Calculated properties

formula	space group	system	functional	remark	result
orthorhombic Ru2Ca2SrO7	Cmc2_1, no. 36	-	r2SCAN+rVV10	the magnetic order is undecided	largest atom-resolved magnetic moment 1.12 Bohr magnetons; volume magnetization μ0M 0.32 T; absolute value of the spin polarization at EF 100 %; E(lowest non-FM order) − E(FM) 0.0 meV per magnetic atom
monoclinic Zn6Pt2Mn	C2/m, no. 12	-	r2SCAN meta-GGA	-	main component Vzz of the EFG tensor at Mn 4.82 ×10²¹ V/m²; ηQ(Mn) 0.06; absolute value of the nuclear quadrupole coupling constant of manganese 38.4 MHz; highest nuclear quadrupole resonance frequency of manganese 11.5 MHz
cubic RuBa2BO6	Fm-3m, no. 225	-	MACE-MPA-0 (machine-learned potential)	not the ground state	min. optical phonon freq. at Γ (imag. as negative) -710.0 1/cm
Cu2CdSnTeSe3	Cm	Mn on Sn's site	r2SCAN+rVV10 with HSE06 band edges	further charges may be stable	number of singly occupied orbitals in the 0 charge state 3; number of singly occupied orbitals in the -2 charge state 5
Mn2ZnGa	I4/mmm	-	r2SCAN meta-GGA	-	Mn 3d orbital occupancy per atom 5.8; DOS-weighted average of E − EF over occupied Mn 3d states -2.72 eV; Zn 3d orbital occupancy per atom 9.9; DOS-weighted average of E − EF over occupied Zn 3d states -7.68 eV; Ga 4s orbital occupancy per atom 1.4; DOS-weighted average of E − EF over occupied Ga 4s states -7.35 eV
C10H14MgN4O8	P-1	-	r2SCAN+rVV10 shifted to the HSE06 gap	-	index of refraction at 589 nm along a principal axis tilted 39° from b 1.47; index of refraction at 589 nm along a principal axis tilted 53° from b 1.80; refractive index n for 589 nm light polarised at 36° to the c axis 1.83
cubic CrScF6	Fm-3m, no. 225	-	r2SCAN+U shifted to the HSE06 gap	-	E_onset (direct absorption, α = 10/μm) 6.78 eV; α_direct at λ = 589 nm 0.00 per μm; theoretical maximum power conversion efficiency of a 0.5 μm thick solar cell from direct absorption 0.0 %
monoclinic silicon pyrophosphate	P2_1/c, no. 14	p-type transport	HSE06 with spin–orbit coupling	The holes are so heavy that they may hop rather than move in bands, which the calculation assumes	thermoelectric power (TEP) at 600 K with doping of 1e+18 per cubic centimetre 803 μV K⁻¹; thermoelectric power (TEP) at 600 K with doping of 1e+19 per cubic centimetre 604 μV K⁻¹; thermoelectric power (TEP) at 600 K with doping of 1e+20 per cubic centimetre 406 μV K⁻¹; thermoelectric power (TEP) at 600 K with doping of 1e+21 per cubic centimetre 212 μV K⁻¹
Ti3Re6Al	Amm2	(115) surface	DFT (PBEsol)	-	E_surf 3.13 J/m2
monoclinic Tl3CdLi8	Cm, no. 8	-	r2SCAN meta-GGA	-	Cd 4d orbital occupancy per atom 10; DOS-weighted average of E − EF over occupied Cd 4d states -8.94 eV; Tl 6s orbital occupancy per atom 1.5; DOS-weighted average of E − EF over occupied Tl 6s states -6.55 eV; Tl 6p orbital occupancy per atom 2.9; DOS-weighted average of E − EF over occupied Tl 6p states -1.57 eV
Fm-3m Cu(111) on a Fm-3m HgF2(111) substrate	-	-	r2SCAN+rVV10	this method failed a lab check: work of separation	work of separation per unit area 1.81 J/m2
La2Ti2O7	Cmc21	-	DD-r2SCANH with spin-orbit coupling	-	DD-r2SCANH minimum direct gap minus fundamental gap 0.15 eV